{"formula": "HfTaN", "sg": "P4/nmm", "xc": "PBEsol + spin-orbit coupling", "electron–phonon coupling constant λ": 0.51, "Σλ_ν/λ for the three lowest phonon branches (ν = 1–3) [%]": 31, "superconducting transition temperature [K]": 1.5, "anisotropic superconducting transition temperature [K]": 2.7, "critical temperature T_c estimated with McMillan's equation [K]": 1.8, "superconducting transition temperature from the Allen–Dynes formula [K]": 1.8}
{"formula": "Nb4ZnGeC2", "sg": "P-6m2", "case": "on the lattice of Nb4AlGeC2", "xc": "SG4", "calculated energy band gap [eV]": 0.0}
{"formula": "LiTlRhMo2O3(PO4)3", "sg": "P2_1/m", "xc": "r2SCAN+U", "compression modulus [GPa]": 118}
{"formula": "La2Ni4GaSi3", "sg": "P-4m2", "xc": "DFT-r2SCAN", "second-order elastic constant C11 [GPa]": 208, "second-order elastic constant C12 [GPa]": 63.0, "second-order elastic constant C13 [GPa]": 106, "second-order elastic constant C33 [GPa]": 168, "second-order elastic constant C44 [GPa]": 72.3, "second-order elastic constant C66 [GPa]": 32.5}
{"formula": "VWNi6", "sg": "Pmm2", "xc": "DFT-r2SCAN", "electric field gradient (EFG) V_zz at vanadium nuclei [×10²¹ V/m²]": 1.61, "η_Q(V)": 0.65, "magnitude of C_Q(V) [MHz]": 2.03, "V NQR frequency ν_NQR (highest line) [MHz]": 0.415, "electric field gradient (EFG) V_zz at tungsten nuclei [×10²¹ V/m²]": 7.63, "η_Q(W)": 0.42}
{"formula": "cobalt phosphoselenide (CoPSe)", "sg": "Pbca", "xc": "DFT-r2SCAN", "α_e": 0.184, "polaronic binding energy of a conduction electron [meV]": 9.0, "polaron-renormalized electron effective mass [mₑ]": 1.5, "hole polaron coupling constant (Froehlich alpha)": 0.113, "polaron binding energy E_p (holes) [meV]": 5.5, "effective mass of the hole polaron [mₑ]": 0.56}
{"formula": "PdGeS3", "sg": "Pbam", "xc": "rev-vdW-DF2", "volume [Å3/atom]": 22}
{"formula": "TaMo2C2", "sg": "R-3m", "xc": "Ziman's formula (on r2SCAN's electron-phonon coupling, with PBEsol's spin-orbit correction)", "r2SCAN phonon-limited temperature coefficient of resistivity α at room temperature with any correction for spin-orbit coupling [% per K]": 0.391}
{"formula": "NbMoPt4", "sg": "Pmmm", "xc": "DFT-r2SCAN", "second-order elastic constant C11 [GPa]": 474, "second-order elastic constant C12 [GPa]": 223, "second-order elastic constant C13 [GPa]": 126, "second-order elastic constant C22 [GPa]": 423, "second-order elastic constant C23 [GPa]": 224, "second-order elastic constant C33 [GPa]": 480}
{"formula": "Ca2Ni2Zn3", "sg": "C2/m", "xc": "DFT-r2SCAN", "magnitude of C_Q(Ni) [MHz]": 16.0, "Ni NQR frequency ν_NQR (highest line) [MHz]": 8.58}
{"formula": "Ba3ZrO5", "sg": "Pnma", "xc": "DFT-r2SCAN", "net magnetic moment μ [μB/atom]": 0.0}
{"formula": "V4GaSn", "sg": "P4/mmm", "xc": "DFT-r2SCAN", "reflectance (λ = 450 nm) [%]": 56, "reflectance (λ = 550 nm) [%]": 54, "reflectance (λ = 633 nm) [%]": 54, "reflectance (λ = 650 nm) [%]": 55}